{"formula": "C(0001) (P6₃/mmc) on K₂Se(111) (Fm-3m)", "xc": "r2SCAN+rVV10", "remark": "this method failed a lab check: work of separation", "W_sep [J/m²]": 0.231}
{"formula": "I4/mcm V5Si3(110) on Fm-3m Au(110), fit 2", "xc": "r2SCAN+rVV10", "W_sep [J/m²]": 3.36, "minimum interfacial distance [Å]": 2.44, "work function difference (V₅Si₃ minus Au) [eV]": -1.02}
{"formula": "P4/mmm FePd(100) on P-6m2 MoC(10-10)", "xc": "r2SCAN+rVV10", "W_sep [J/m²]": 3.94, "minimum interfacial distance [Å]": 1.86, "work function difference (FePd minus MoC) [eV]": -1.23}
{"formula": "ZrN(100) (Fm-3m) on Pd₂Si(0001) (P-62m)", "xc": "r2SCAN+rVV10", "W_sep [J/m²]": 2.22, "minimum interfacial distance [Å]": 1.95, "work function difference (ZrN minus Pd₂Si) [eV]": -2.43}
{"formula": "Cu₃Sn(001) (Pmmn) on TeO₃(11-20) (R-3c)", "xc": "r2SCAN+rVV10", "remark": "this method failed a lab check: work of separation", "W_sep [J/m²]": 2.31}
{"formula": "ZnTe(110) (F-43m) on CdSe(110) (F-43m), fit 2", "xc": "r2SCAN+rVV10", "W_sep [J/m²]": 0.233, "minimum interfacial distance [Å]": 2.52, "potential step due to the interface dipole [eV]": -0.0475}
{"formula": "LaOBr(001) (P4/nmm) on CaMg₂N₂(0001) (P-3m1)", "xc": "r2SCAN+rVV10", "W_sep [J/m²]": 0.281, "minimum interfacial distance [Å]": 2.90, "potential step due to the interface dipole [eV]": -0.0309}
{"formula": "P-4m2 AlInAs2(001) [zincblende (100)] on Cmcm BaZnOS(010)", "xc": "r2SCAN+rVV10", "W_sep [J/m²]": 0.51, "minimum interfacial distance [Å]": 2.65, "potential step due to the interface dipole [eV]": 0.57}